First-principles data

Ga2S2Se2Sr (space group Cccm, orthorhombic)
functional: hybrid DFT (HSE06)
optical permittivity ε_opt: 5.18
refractive index: 2.28
double refraction: 0.321
normal-incidence reflectance below the band gap: 0.152
high-frequency polarizability α∞: 24.3 Å³ per formula unit

NbSbO5 (space group C2/c)
functional: DFT (r2SCAN)
optical permittivity ε_opt: 4.84
lattice contribution to the permittivity ε_latt: 21.8
refractive index: 2.20
double refraction: 0.205
normal-incidence reflectance below the band gap: 0.140
high-frequency polarizability α∞: 11.5 Å³ per formula unit

AgBiCu2F8 (space group I422, tetragonal)
functional: r2SCAN and HSE06
optical permittivity ε_opt: 2.78
lattice contribution to the permittivity ε_latt: 7.53
refractive index: 1.67
double refraction: 0.021
normal-incidence reflectance below the band gap: 0.063
high-frequency polarizability α∞: 14.3 Å³ per formula unit

La5Ta2O12 (space group C2/m)
functional: r2SCAN and HSE06
optical permittivity ε_opt: 4.51
lattice contribution to the permittivity ε_latt: 13.9
refractive index: 2.12
double refraction: 0.429
normal-incidence reflectance below the band gap: 0.130
high-frequency polarizability α∞: 38.3 Å³ per formula unit

B2Fe (space group Pnma, orthorhombic)
functional: DFT (r2SCAN)
optical permittivity ε_opt: 30.4
lattice contribution to the permittivity ε_latt: 20.9
refractive index: 5.51
double refraction: 0.652
normal-incidence reflectance below the band gap: 0.480
high-frequency polarizability α∞: 4.60 Å³ per formula unit

Ga2Ge2O7 (space group C2/m, monoclinic)
functional: DFT (r2SCAN)
remark: has imaginary modes
optical permittivity ε_opt: 3.57
refractive index: 1.89
double refraction: 0.053
normal-incidence reflectance below the band gap: 0.095
high-frequency polarizability α∞: 13.6 Å³ per formula unit
highest LO frequency of the IR-active modes: 1134 cm-1

BaF6Ru (space group R-3m, rhombohedral)
functional: hybrid DFT (HSE06)
optical permittivity ε_opt: 2.57
refractive index: 1.60
double refraction: 0.048
normal-incidence reflectance below the band gap: 0.054
high-frequency polarizability α∞: 9.57 Å³ per formula unit

Ca4GeSe5 (space group I4)
functional: r2SCAN and r2SCAN+rVV10
optical permittivity ε_opt: 6.44
lattice contribution to the permittivity ε_latt: 18.8
refractive index: 2.54
double refraction: 0.003
normal-incidence reflectance below the band gap: 0.189
high-frequency polarizability α∞: 39.1 Å³ per formula unit

KNaSe (space group Pnma, orthorhombic)
functional: r2SCAN and r2SCAN+rVV10
optical permittivity ε_opt: 3.63
lattice contribution to the permittivity ε_latt: 3.92
refractive index: 1.91
double refraction: 0.012
normal-incidence reflectance below the band gap: 0.097
high-frequency polarizability α∞: 9.16 Å³ per formula unit

O4Pd3Tl (space group Fm-3m, cubic)
functional: DFT (r2SCAN)
optical permittivity ε_opt: 10.7
lattice contribution to the permittivity ε_latt: 17.7
refractive index: 3.27
double refraction: 0.000
normal-incidence reflectance below the band gap: 0.283
high-frequency polarizability α∞: 20.3 Å³ per formula unit

ClH3Li4O3 (space group P2_1/m, monoclinic)
functional: DFT (r2SCAN)
optical permittivity ε_opt: 2.25
lattice contribution to the permittivity ε_latt: 2.36
refractive index: 1.50
double refraction: 0.011
normal-incidence reflectance below the band gap: 0.040
high-frequency polarizability α∞: 8.47 Å³ per formula unit

BBaO4Sb (space group Pnma, orthorhombic)
functional: DFT (r2SCAN)
optical permittivity ε_opt: 3.62
refractive index: 1.90
double refraction: 0.232
normal-incidence reflectance below the band gap: 0.097
high-frequency polarizability α∞: 12.0 Å³ per formula unit
highest LO frequency of the IR-active modes: 1367 cm-1